Task: estimate the r2SCAN result for C54-TiSi₂.
Answer: rms displacement along one axis at 0 K (Ti) 0.037 Å and rms displacement along one axis at 0 K (Si) 0.049 Å

Q: What does r2SCAN give for L10 PtMn?
A: The interband ε2 (3 eV) is 19 and the interband ε2 (5 eV) is 6.3.

Q: What does r2SCAN give for Y₂Sc₄Ni₃C₃ (yttrium scandium nickel carbide) [C2/c]?
A: The formation energy is -0.44 eV/atom.

Q: What does evGW0 give for ferroelectric Sn₂P₂S₆ (at the r2SCAN geometry)?
A: The calculated least direct gap is 3.48 eV.

Q: What does r²SCAN+rVV10 give for a-Si₀.₇₉Al₀.₂₁O₀.₇₄N₀.₇₇ (remark: a learned potential made the glass)?
A: The density is 2.84 g/cm³.

Task: estimate the r2SCAN result for defect chalcopyrite Al₂ZnSe₄ (remark: without LO-TO splitting).
Answer: highest zone-center phonon frequency 378 cm-1

Task: estimate the r2SCAN result for the Li-Au-Sn compound Li₆AuSn [R3̄m].
Answer: wavelength (dip in reflectance) 400 nm and reflectance (dip in reflectance) 28 %

Q: What does EAM (force field) give for the (010) surface plane of Co-Fe compound CoFe [Cmme] (film 5.9 angstroms in thickness)?
A: The surface energy is 1.76 J/m2.

Task: estimate the HSE06 + spin-orbit coupling result for p-type conduction in V₂WO₈ (vanadium tungsten oxide) [Cm].
Answer: Seebeck coefficient at 600 K (doping 1e+18 per cm³) 742 μV/K, Seebeck coefficient at 600 K (doping 1e+19 per cm³) 544 μV/K, Seebeck coefficient at 600 K (doping 1e+20 per cm³) 348 μV/K and Seebeck coefficient at 600 K (doping 1e+21 per cm³) 171 μV/K

Task: estimate the HSE06 result for the Ta-W compound Ta₂W₅ [R3̄m].
Answer: calculated band gap 0.00 eV

Task: estimate the r2SCAN result for the (111) surface plane of TiNbB (titanium niobium boride) [Cmcm].
Answer: surface energy 2.52 J/m2

Q: What does r2SCAN give for TaPdGa [I4mm]?
A: The unscreened plasma energy of free electrons is 4.45 eV, the least unscreened plasma energy over polarisations is 3.89 eV, the lowest plasmon is 17.32 eV, the interband onset is 0.46 eV, the sunlight absorbed by an opaque piece is 45 % and the daylight through a 10 nm film is 21 %.

Q: What does TM give for SrPd2CdAl [I-4m2] (on the lattice of SrPd2GaAl)?
A: The density of states within about 0.2 eV of the Fermi level is 0.439 states/eV per atom.

Task: estimate the r2SCAN result for Fe₄Ge (iron germanide) [I4/m].
Answer: volume 12.2 Å³/atom

Q: What does r²SCAN+U+rVV10 shifted to the HSE06 gap give for mohrite ((NH₄)₂Fe(SO₄)₂·6H₂O)?
A: The onset of direct absorption at 1 per μm is 6.77 eV, the calculated onset above band gap is 2.55 eV, the onset of direct absorption at 10 per μm is 8.03 eV, the direct absorption at 589 nm is 0.00 per μm and the efficiency of an ideal solar cell 0.5 μm thick by direct absorption is 0.0 %.

Q: What does r2SCAN give for a V_Sc (q = 0) center in Sc₉Mg₃O₂ (scandium magnesium oxide) [P3̄m1] (Wyckoff position 6i (0.17, 0.83, 0.33), Sc-rich limit)?
A: The formation energy is 1.50 eV.

Q: What does r2SCAN give for UAlGe₂ (uranium aluminum germanide) [P4/mmm]?
A: The formation energy is -0.35 eV/atom.

Task: estimate the PBEsol result for Na₂Ti₄O₉ (sodium titanium oxide) [C2/m].
Answer: net magnetic moment 0.00 μB/atom

Task: estimate the MACE-MPA-0 (machine-learned potential) result for Ba₃O (barium oxide) [Cmme].
Answer: lowest optical phonon at the zone centre (negative if imaginary) 31.23 cm⁻¹

Task: estimate the PBEsol result for NiZrF₆ (nickel zirconium fluoride) [R3̄m] (keeping the PdZrF₆ lattice).
Answer: lowest optical phonon at the zone centre (negative if imaginary) 96.33 cm⁻¹

Task: estimate the r2SCAN result for MgAl2(PO4)2(OH)2·8H2O [P-1].
Answer: elastic constant (C44) 24.6 GPa, elastic constant (C55) 35.8 GPa, elastic constant (C66) 39.6 GPa, elastic constant (C14) 2.2 GPa, elastic constant (C15) -2.2 GPa and elastic constant (C16) 4.4 GPa

Task: estimate the r2SCAN result for Li₂Si (lithium silicide) [R3̄m].
Answer: shear modulus 27.1 GPa, Young's modulus 64.1 GPa, Poisson ratio 0.18, density 1.38 g/cm³, hydrostatic bulk modulus 33.7 GPa and universal anisotropy index 0.41
In the lab, Li2Si (C2/m) shows a density of 1.364 g/cm³. In the lab, Li2Si (phase not stated) shows a Young's modulus of 68 GPa (approximate, read from a plot, nanoindentation).

Q: What does r²SCAN, with independent particles give for the Mn-Co-Ga compound Mn₄Co₅Ga [P4/mmm]?
A: The film's extinction coefficient k at 248 nm is 2.57 and the film's refractive index n at 248 nm is 1.40.

Task: estimate the vdW-DF-cx result for the Sr-Cd-Ag-In compound Sr₂CdAgIn₂ [Cm].
Answer: density of states within about 0.4 eV of the Fermi level 0.462 states/eV per atom and energy of mixing from SrAgIn and SrCdIn in the Imm2 structure -4.114 meV/atom

Task: estimate the HSE06 + spin-orbit coupling result for ordered In₀.₅Al₀.₅Sb [P4̄m2].
Answer: undoped Seebeck coefficient (600 K) -446 μV/K and undoped Seebeck coefficient (900 K) -300 μV/K

Q: What does r2SCAN give for the La_Hf-Si_Hf complex in HfO₂ (hafnium oxide) [Pca2₁] (remark: some electrons of La_Hf–Si_Hf(-3) may be the host's own)?
A: The metastable transition level above valence band (-2/-3) is 4.46 eV.

Q: What does r²SCAN+rVV10 give for Ag₄Se (silver selenide) [P2₁]?
A: The density is 9.04 g/cm³, the energy above competing phases is 19 meV/atom, the cohesive energy is 3.13 eV/atom and the states at Fermi level is 0.14 per eV per atom.

Q: What does r²SCAN with HSE06 band edges give for a V_Sb center in ScBa₂SbO₆ [Fm3̄m] (at the chemical potential limit most favorable to the defect) (remark: further charges may be stable)?
A: The formation energy with Fermi level in mid gap is 3.04 eV.

Task: estimate the PBEsol+DMFT at 600 K with a fixed double counting, paramagnetic result for Ti10Ga3Sb3 [P-62m].
Answer: paramagnet's gap by DMFT 0.0 eV, mass enhancement by DMFT 1.29, electronic heat capacity coefficient γ by DMFT, per formula unit 38.2 mJ/(mol K²), largest instantaneous local moment along one axis by DMFT 1.68 μB and paramagnet's largest lasting local moment along one axis by DMFT 0.23 μB

Task: estimate the PBEsol+DMFT result for Ni₆SnTe₂ (nickel tin telluride) [I4mm].
Answer: largest lasting moment of a d shell in the paramagnet 0.110 μB, largest instantaneous moment of a d shell 0.986 μB and mass enhancement of the quasiparticles 1.452

Task: estimate the r²SCAN+rVV10 result for K2CaCuCl5 [Cmc21].
Answer: nearest neighbours (Cu–Cl) 2.23 Å, nearest neighbours (Ca–Cl) 2.69 Å and nearest neighbours (K–Cl) 3.04 Å

Q: What does r²SCAN+rVV10 give for KCdUTe₃ (potassium cadmium uranium telluride) [P2₁/m]?
A: The sizes of spin moments (with spin-orbit coupling, U) is 2.64 μB and the net spin moment (with spin-orbit coupling) is 2.89 μB per formula unit.